Task: estimate the r2SCAN meta-GGA result for BaWN3 [P2].
Answer: m_h* (2° from c*) 1.0 m_e, hole effective mass at 2° from the a axis 3.5 m_e and effective mass of holes in the b direction 6.9 m_e

Q: What does r2SCAN meta-GGA give for Nd₄O₇Pd [P1̄]?
A: The hole mass 5° off [011] is 8.4 m_e, the hole effective mass at 17° from the normal to the bc plane is 13 m_e and the hole mass 17° off [011̄] is 18 m_e.

Task: estimate the r2SCAN+rVV10 result for K2Ag2GeSe4 [Fddd].
Answer: hole eff. mass (c direction) 0.49 m_e, effective mass of holes in the b direction 1.4 m_e and hole effective mass along a 2.7 m_e

Task: estimate the r2SCAN meta-GGA result for aluminum orthophosphate (AlPO₄) [P2₁].
Answer: effective mass of holes in the b direction 1.6 m_e and hole eff. mass (c direction) 3.6 m_e

Task: estimate the r2SCAN+rVV10 result for C₁₄H₂₆NiO₆ [P1̄].
Answer: hole mass 2° off [11̄1] 15 m_e and hole effective mass at 23° from the a axis 28 m_e

Task: estimate the r2SCAN+rVV10 result for NbS2Cl2 [C2/m].
Answer: m_h* (31° from c*) 1.0 m_e, effective mass of holes in the b direction 5.6 m_e and hole effective mass at 31° from the a axis 11 m_e

Q: What does r2SCAN+U give for CrCsF₆ [R3̄m]?
A: The hole eff. mass (c direction) is 7.0 m_e.

Task: estimate the r2SCAN+rVV10 result for Cl₄LiPd [P1̄].
Answer: hole effective mass at 6° from the normal to the bc plane 4.9 m_e, hole mass 17° off [011̄] 13 m_e and hole mass 19° off [011] 44 m_e

Q: What does r2SCAN+rVV10 give for AgNp₃Rb₂S₈ [P1]?
A: The effective hole mass at 16 degrees from the direction perpendicular to the a–c plane is 0.84 m_e and the hole effective mass at 2° from the a axis is 1.8 m_e.

Task: estimate the r2SCAN+rVV10 result for BrGeI [P3m1].
Answer: hole effective mass in the ab plane 1.2 m_e and hole eff. mass (c direction) 1.3 m_e

Task: estimate the r2SCAN meta-GGA result for TbMoO4F [P21/c].
Answer: hole mass 20° off [101] 2.3 m_e, effective mass of holes in the b direction 3.0 m_e and hole mass 5° off [101̄] 26 m_e

Q: What does r2SCAN+rVV10 give for potassium triselenide (K₂Se₃) [Cmc2₁]?
A: The hole eff. mass (c direction) is 1.3 m_e, the hole effective mass along a is 1.5 m_e and the effective mass of holes in the b direction is 7.4 m_e.

Q: What does r2SCAN+rVV10 give for Na₃Pu₂SbTe₆ [C2/m]?
A: The hole effective mass along a is 22 m_e and the effective mass of holes in the b direction is 24 m_e.

Q: What does r2SCAN+rVV10 give for C₁₂H₃₆Br₈N₆O₂Pd₃ [P1̄]?
A: The hole mass 5° off [111̄] is 3.2 m_e and the hole mass 21° off [11̄1] is 9.0 m_e.

Q: What does r2SCAN meta-GGA give for Ba3CdGe2O8 [P-3m1]?
A: The hole effective mass in the ab plane is 3.0 m_e and the hole eff. mass (c direction) is 2.6 m_e.

Q: What does r2SCAN meta-GGA give for F₆HfPd [P3̄1c]?
A: The hole effective mass in the ab plane is 35 m_e and the hole eff. mass (c direction) is 21 m_e.

Q: What does r2SCAN meta-GGA give for CuMgSe₃Y [P2₁/m]?
A: The effective mass of holes in the b direction is 0.34 m_e and the hole effective mass at 2° from the a axis is 3.5 m_e.

Task: estimate the r2SCAN+rVV10 result for CdF₁₂Sb₂ [P1̄].
Answer: hole mass 11° off [101] 12 m_e, hole effective mass at 17° from the normal to the bc plane 14 m_e and hole mass 30° off [11̄1̄] 26 m_e

Q: What does r2SCAN+U give for BaCuNiF7 [C2]?
A: The hole effective mass at 3° from the normal to the bc plane is 10 m_e and the effective mass of holes in the b direction is 26 m_e.

Task: estimate the r2SCAN+rVV10 result for Br₈Hg₂KRu [P1̄].
Answer: hole effective mass at 2° from the a axis 0.99 m_e, hole mass 21° off [011] 11 m_e and hole mass 4° off [011̄] 25 m_e

Q: What does r2SCAN+rVV10 give for C₁₈H₁₃BrO₂S [P2₁]?
A: The hole effective mass along a is 4.9 m_e.

Q: What does r2SCAN+rVV10 give for C₈H₁₄N₆S₂Zn [P1̄]?
A: The hole effective mass at 15° from the a axis is 2.0 m_e, the effective mass of holes at 4° to the c-axis is 4.6 m_e and the effective hole mass at 4 degrees from the direction perpendicular to the a–c plane is 15 m_e.

Q: What does r2SCAN meta-GGA give for yttrium orthoaluminate (YAlO₃) [Imma]?
A: The hole effective mass along a is 0.87 m_e, the hole eff. mass (c direction) is 3.0 m_e and the effective mass of holes in the b direction is 3.0 m_e.

Task: estimate the r2SCAN+U result for Co₇Na₄O₂₄P₆ [Cm].
Answer: effective mass of holes in the b direction 7.3 m_e and hole effective mass along a 13 m_e